DFT results

We ran r2SCAN+rVV10 shifted to the HSE06 gap on tetragonal Cu6TaNbTe8 (P-4m2, #115) and found that its refractive index at long wavelengths is 3.11, its electronic permittivity is 9.67, its refractive index at 589 nm is 3.95, its birefringence at long wavelengths is 0.000, its birefringence at 589 nm is 0.003 and its onset of direct absorption at 1 per μm is 2.14 eV.
We ran r2SCAN+rVV10 shifted to the HSE06 gap on monoclinic C16H20O3S (Cc, #9) and found that its refractive index at long wavelengths is 1.76, its electronic permittivity is 3.10, its refractive index at 589 nm is 1.82, its birefringence at long wavelengths is 0.273, its birefringence at 589 nm is 0.335 and its Abbe number is 16.
We ran r2SCAN+U shifted to the HSE06 gap on triclinic Ca6Co3RhO12 (P-1, #2) and found that its refractive index at long wavelengths is 2.86, its electronic permittivity is 8.18, its refractive index at 589 nm is 1.76, its birefringence at long wavelengths is 0.984, its birefringence at 589 nm is 1.396 and its onset of direct absorption at 1 per μm is 0.89 eV.
We ran r2SCAN+U+rVV10 shifted to the HSE06 gap on triclinic FeOF3 (P-1, #2) and found that its refractive index at long wavelengths is 1.48, its electronic permittivity is 2.20, its refractive index at 589 nm is 1.50, its birefringence at long wavelengths is 0.137, its birefringence at 589 nm is 0.144 and its Abbe number is 27.
We ran r2SCAN+rVV10 shifted to the HSE06 gap on monoclinic TlTaOBr2Cl2 (C2, #5) and found that its refractive index at long wavelengths is 2.20, its electronic permittivity is 4.83, its refractive index at 589 nm is 2.34, its birefringence at long wavelengths is 0.141, its birefringence at 589 nm is 0.221 and its onset of direct absorption at 1 per μm is 2.82 eV.
When tetragonal Cs2Ag2TiS4 (P4_2/mcm, #132) is calculated with r2SCAN+rVV10 shifted to the HSE06 gap, the refractive index at long wavelengths is 2.22, the electronic permittivity is 4.95, the refractive index at 589 nm is 2.36, the birefringence at long wavelengths is 0.080, the birefringence at 589 nm is 0.097 and the onset of direct absorption at 1 per μm is 3.01 eV.
When C13H9N5O2 (P-1) is calculated with r2SCAN+rVV10 shifted to the HSE06 gap, the refractive index at long wavelengths is 1.92, the electronic permittivity is 3.68, the refractive index at 589 nm is 2.02, the birefringence at long wavelengths is 0.672, the birefringence at 589 nm is 0.845 and the Abbe number is 9.0.
We ran r2SCAN+rVV10 shifted to the HSE06 gap on tetragonal Cs4PoSe (P4/mmm, #123) and found that its refractive index at long wavelengths is 1.94, its electronic permittivity is 3.77, its refractive index at 589 nm is 2.09, its birefringence at long wavelengths is 0.011, its birefringence at 589 nm is 0.014 and its onset of direct absorption at 1 per μm is 2.86 eV.
When monoclinic CuNb(PO4)2 (P2_1/m, #11) is calculated with r2SCAN shifted to the HSE06 gap, the refractive index at long wavelengths is 2.38, the electronic permittivity is 5.68, the refractive index at 589 nm is 1.78, the birefringence at long wavelengths is 0.579, the birefringence at 589 nm is 0.204 and the onset of direct absorption at 1 per μm is 1.30 eV.
We ran r2SCAN+rVV10 shifted to the HSE06 gap on orthorhombic Fr4AuCl3 (Cmmm, #65) and found that its refractive index at long wavelengths is 1.78, its electronic permittivity is 3.16, its refractive index at 589 nm is 1.84, its birefringence at long wavelengths is 0.002, its birefringence at 589 nm is 0.005 and its Abbe number is 18.
When triclinic Rb6Be8O11 (P-1, #2) is calculated with r2SCAN shifted to the HSE06 gap, the refractive index at long wavelengths is 1.60, the electronic permittivity is 2.57, the refractive index at 589 nm is 1.62, the birefringence at long wavelengths is 0.022, the birefringence at 589 nm is 0.024 and the Abbe number is 52.
We ran r2SCAN+rVV10 shifted to the HSE06 gap on YAgSn2Se4 (P2/m) and found that its refractive index at long wavelengths is 3.58, its electronic permittivity is 12.8, its refractive index at 589 nm is 4.88, its birefringence at long wavelengths is 0.203, its birefringence at 589 nm is 0.404 and its onset of direct absorption at 1 per μm is 1.50 eV.
We ran r2SCAN+rVV10 shifted to the HSE06 gap on monoclinic Li3Pm2YTe6 (C2/m, #12) and found that its refractive index at long wavelengths is 2.78, its electronic permittivity is 7.73, its refractive index at 589 nm is 3.21, its birefringence at long wavelengths is 0.120, its birefringence at 589 nm is 0.237 and its onset of direct absorption at 1 per μm is 2.68 eV.
We ran r2SCAN shifted to the HSE06 gap on LaGdCu2O4 (P-3m1) and found that its refractive index at long wavelengths is 2.07, its electronic permittivity is 4.27, its refractive index at 589 nm is 2.15, its birefringence at long wavelengths is 0.124, its birefringence at 589 nm is 0.159 and its Abbe number is 16.
When orthorhombic Bi2CoO3(SO4) (Pbcm, #57) is calculated with r2SCAN+U+rVV10 shifted to the HSE06 gap, the refractive index at long wavelengths is 2.02, the electronic permittivity is 4.09, the refractive index at 589 nm is 2.07, the birefringence at long wavelengths is 0.078, the birefringence at 589 nm is 0.088 and the Abbe number is 30.
When La5C2Cl9 (P-1) is calculated with r2SCAN shifted to the HSE06 gap, the refractive index at long wavelengths is 2.21, the electronic permittivity is 4.91, the refractive index at 589 nm is 2.47, the birefringence at long wavelengths is 0.216, the birefringence at 589 nm is 0.458 and the onset of direct absorption at 1 per μm is 2.44 eV.